| compound | space group | method | remark | result | observed |
|---|---|---|---|---|---|
| aluminium selenide | Imm2 | r2SCAN+rVV10 | - | max. phonon frequency 449 cm⁻¹; highest longitudinal-optic mode frequency at the Brillouin zone centre 445 cm⁻¹; mean phonon frequency 213 cm⁻¹; Debye temperature ΘD based on the mean phonon frequency ⟨ω⟩ 408 K; maximum phonon gap 75 cm⁻¹; ZPE 39.5 meV atom⁻¹ | - |
| Sc2Fe2O7 | Fd-3m | r2SCAN+U | may be too low, without LO-TO splitting | max. phonon frequency 684 cm⁻¹ | - |
| CrIn2F6 | P-1 | r2SCAN+U | - | max. phonon frequency 574 cm⁻¹; highest longitudinal-optic mode frequency at the Brillouin zone centre 574 cm⁻¹; mean phonon frequency 237 cm⁻¹; Debye temperature ΘD based on the mean phonon frequency ⟨ω⟩ 455 K; maximum phonon gap 8 cm⁻¹; ZPE 44.1 meV atom⁻¹ | - |
| Mn(HSO4)2 | P21/c | r2SCAN+U | - | max. phonon frequency 3361 cm⁻¹; highest longitudinal-optic mode frequency at the Brillouin zone centre 3361 cm⁻¹; mean phonon frequency 680 cm⁻¹; Debye temperature ΘD based on the mean phonon frequency ⟨ω⟩ 1305 K; maximum phonon gap 1904 cm⁻¹; ZPE 126.5 meV atom⁻¹ | - |
| CaNb3O6 | Immm | r2SCAN | may be too low, without LO-TO splitting | max. phonon frequency 668 cm⁻¹ | - |
| NbS3-HP | P21/m | r2SCAN+rVV10 | - | max. phonon frequency 520 cm⁻¹; mean phonon frequency 260 cm⁻¹; Debye temperature ΘD based on the mean phonon frequency ⟨ω⟩ 499 K; maximum phonon gap 60 cm⁻¹; ZPE 48.3 meV atom⁻¹; specific heat at constant volume at 298 K 0.457 kJ/(kg K) | - |
| Sr6TeSe2S3 | C2/m | r2SCAN+rVV10 | - | max. phonon frequency 265 cm⁻¹; highest longitudinal-optic mode frequency at the Brillouin zone centre 264 cm⁻¹; mean phonon frequency 136 cm⁻¹; Debye temperature ΘD based on the mean phonon frequency ⟨ω⟩ 260 K; maximum phonon gap 0 cm⁻¹; ZPE 25.2 meV atom⁻¹ | - |
| TlSbO2 | C2/c | r2SCAN+rVV10 | - | max. phonon frequency 633 cm⁻¹; highest longitudinal-optic mode frequency at the Brillouin zone centre 632 cm⁻¹; mean phonon frequency 249 cm⁻¹; Debye temperature ΘD based on the mean phonon frequency ⟨ω⟩ 477 K; maximum phonon gap 20 cm⁻¹; ZPE 46.2 meV atom⁻¹ | - |
| Cr2PdAg2S6 | C2/m | r2SCAN | - | max. phonon frequency 393 cm⁻¹; highest longitudinal-optic mode frequency at the Brillouin zone centre 393 cm⁻¹; mean phonon frequency 224 cm⁻¹; Debye temperature ΘD based on the mean phonon frequency ⟨ω⟩ 431 K; maximum phonon gap 0 cm⁻¹; ZPE 41.7 meV atom⁻¹ | - |
| lead(II) sulfide | Pnma | r2SCAN+rVV10 | - | max. phonon frequency 262 cm⁻¹; mean phonon frequency 125 cm⁻¹; Debye temperature ΘD based on the mean phonon frequency ⟨ω⟩ 239 K; maximum phonon gap 0 cm⁻¹; ZPE 23.2 meV atom⁻¹; specific heat at constant volume at 298 K 0.200 kJ/(kg K) | PbS (Fm-3m): Debye temperature = 227 K (200 K, calorimetric) |
| GaSr6N5 | P6_3/mcm | r2SCAN | - | max. phonon frequency 656 cm⁻¹; mean phonon frequency 231 cm⁻¹; Debye temperature ΘD based on the mean phonon frequency ⟨ω⟩ 443 K; maximum phonon gap 110 cm⁻¹; ZPE 43.0 meV atom⁻¹; specific heat at constant volume at 298 K 0.396 kJ/(kg K) | - |
| monoclinic bismuth(III) oxide | - | r2SCAN | - | max. phonon frequency 568 cm⁻¹; highest longitudinal-optic mode frequency at the Brillouin zone centre 568 cm⁻¹; mean phonon frequency 249 cm⁻¹; Debye temperature ΘD based on the mean phonon frequency ⟨ω⟩ 478 K; maximum phonon gap 0 cm⁻¹; ZPE 46.3 meV atom⁻¹ | Debye temperature = 316 K (α) |
| Cs2CdTe2 | Ibam | r2SCAN+rVV10 | - | max. phonon frequency 158 cm⁻¹; mean phonon frequency 73 cm⁻¹; Debye temperature ΘD based on the mean phonon frequency ⟨ω⟩ 139 K; maximum phonon gap 21 cm⁻¹; ZPE 13.5 meV atom⁻¹; specific heat at constant volume at 298 K 0.194 kJ/(kg K) | - |
| Ag4K2S3 | C2/m | r2SCAN | - | max. phonon frequency 290 cm⁻¹; highest longitudinal-optic mode frequency at the Brillouin zone centre 268 cm⁻¹; mean phonon frequency 123 cm⁻¹; Debye temperature ΘD based on the mean phonon frequency ⟨ω⟩ 236 K; maximum phonon gap 0 cm⁻¹; ZPE 22.8 meV atom⁻¹ | - |
| EuBi2S4 | Pnma | r2SCAN | may be too low, without LO-TO splitting | max. phonon frequency 293 cm⁻¹ | - |
| AuLa4LiO8 | Cmmm | r2SCAN | - | max. phonon frequency 635 cm⁻¹; highest longitudinal-optic mode frequency at the Brillouin zone centre 624 cm⁻¹; mean phonon frequency 282 cm⁻¹; Debye temperature ΘD based on the mean phonon frequency ⟨ω⟩ 542 K; maximum phonon gap 0 cm⁻¹; ZPE 52.5 meV atom⁻¹ | - |
| NpOCl4 | I4/m | r2SCAN+rVV10 | - | max. phonon frequency 691 cm⁻¹; highest longitudinal-optic mode frequency at the Brillouin zone centre 691 cm⁻¹; mean phonon frequency 186 cm⁻¹; Debye temperature ΘD based on the mean phonon frequency ⟨ω⟩ 357 K; maximum phonon gap 59 cm⁻¹; ZPE 34.6 meV atom⁻¹ | - |
| Sc2Te | Pnma | r2SCAN | - | max. phonon frequency 246 cm⁻¹; mean phonon frequency 159 cm⁻¹; Debye temperature ΘD based on the mean phonon frequency ⟨ω⟩ 304 K; maximum phonon gap 0 cm⁻¹; ZPE 29.5 meV atom⁻¹; specific heat at constant volume at 298 K 0.326 kJ/(kg K) | - |
| MgCsSb | P4/nmm | r2SCAN+rVV10 | - | max. phonon frequency 266 cm⁻¹; highest longitudinal-optic mode frequency at the Brillouin zone centre 264 cm⁻¹; mean phonon frequency 120 cm⁻¹; Debye temperature ΘD based on the mean phonon frequency ⟨ω⟩ 229 K; maximum phonon gap 55 cm⁻¹; ZPE 22.2 meV atom⁻¹ | - |
| Lu2BaS4 | Pnma | r2SCAN | - | max. phonon frequency 330 cm⁻¹; highest longitudinal-optic mode frequency at the Brillouin zone centre 330 cm⁻¹; mean phonon frequency 174 cm⁻¹; Debye temperature ΘD based on the mean phonon frequency ⟨ω⟩ 334 K; maximum phonon gap 6 cm⁻¹; ZPE 32.3 meV atom⁻¹ | - |
| AlIrFeTi | F-43m | r2SCAN | - | max. phonon frequency 435 cm⁻¹; highest longitudinal-optic mode frequency at the Brillouin zone centre 368 cm⁻¹; mean phonon frequency 251 cm⁻¹; Debye temperature ΘD based on the mean phonon frequency ⟨ω⟩ 482 K; maximum phonon gap 46 cm⁻¹; ZPE 46.7 meV atom⁻¹ | - |
| VAu2 | Immm | r2SCAN | - | max. phonon frequency 227 cm⁻¹; mean phonon frequency 130 cm⁻¹; Debye temperature ΘD based on the mean phonon frequency ⟨ω⟩ 250 K; maximum phonon gap 34 cm⁻¹; ZPE 24.2 meV atom⁻¹; specific heat at constant volume at 298 K 0.162 kJ/(kg K) | - |
| ordered Hg0.8Cd0.2Te0.2Se0.8 | I-4m2 | r2SCAN+rVV10 | may be too low, without LO-TO splitting | max. phonon frequency 186 cm⁻¹ | - |
| InCu2YO4 | P-3m1 | r2SCAN | - | max. phonon frequency 730 cm⁻¹; mean phonon frequency 305 cm⁻¹; Debye temperature ΘD based on the mean phonon frequency ⟨ω⟩ 585 K; maximum phonon gap 110 cm⁻¹; ZPE 56.7 meV atom⁻¹; specific heat at constant volume at 298 K 0.409 kJ/(kg K) | - |
| Sn2ZnNa6 | C2/m | r2SCAN | may be too low, without LO-TO splitting | max. phonon frequency 243 cm⁻¹ | - |
| RbLiS | P4/nmm | r2SCAN | - | max. phonon frequency 424 cm⁻¹; highest longitudinal-optic mode frequency at the Brillouin zone centre 424 cm⁻¹; mean phonon frequency 190 cm⁻¹; Debye temperature ΘD based on the mean phonon frequency ⟨ω⟩ 364 K; maximum phonon gap 28 cm⁻¹; ZPE 35.3 meV atom⁻¹ | - |
| CrCoS3 | P2_1/m | r2SCAN | may be too low, without LO-TO splitting | max. phonon frequency 396 cm⁻¹ | - |
| Cr4CuAgSe8 | F-43m | r2SCAN | - | max. phonon frequency 270 cm⁻¹; mean phonon frequency 163 cm⁻¹; Debye temperature ΘD based on the mean phonon frequency ⟨ω⟩ 313 K; maximum phonon gap 0 cm⁻¹; ZPE 30.3 meV atom⁻¹; specific heat at constant volume at 298 K 0.326 kJ/(kg K) | - |
| C4H12O14P2Zn | P-1 | r2SCAN+rVV10 | - | max. phonon frequency 3594 cm⁻¹; highest longitudinal-optic mode frequency at the Brillouin zone centre 3594 cm⁻¹; mean phonon frequency 977 cm⁻¹; Debye temperature ΘD based on the mean phonon frequency ⟨ω⟩ 1873 K; maximum phonon gap 1017 cm⁻¹; ZPE 181.6 meV atom⁻¹ | - |
| Ca8N4Se | F-43m | r2SCAN | - | max. phonon frequency 482 cm⁻¹; mean phonon frequency 236 cm⁻¹; Debye temperature ΘD based on the mean phonon frequency ⟨ω⟩ 452 K; maximum phonon gap 15 cm⁻¹; ZPE 43.8 meV atom⁻¹; specific heat at constant volume at 298 K 0.629 kJ/(kg K) | - |
| Ni3Sn-type Ni3Zr | - | r2SCAN | - | max. phonon frequency 264 cm⁻¹; mean phonon frequency 191 cm⁻¹; Debye temperature ΘD based on the mean phonon frequency ⟨ω⟩ 366 K; maximum phonon gap 0 cm⁻¹; ZPE 35.5 meV atom⁻¹; specific heat at constant volume at 298 K 0.347 kJ/(kg K) | - |
| vacancy-ordered double perovskite cesium hexachlorotungstate(IV) | Fm-3m | r2SCAN+U+rVV10 | - | max. phonon frequency 335 cm⁻¹; mean phonon frequency 142 cm⁻¹; Debye temperature ΘD based on the mean phonon frequency ⟨ω⟩ 272 K; maximum phonon gap 47 cm⁻¹; ZPE 26.4 meV atom⁻¹; specific heat at constant volume at 298 K 0.322 kJ/(kg K) | - |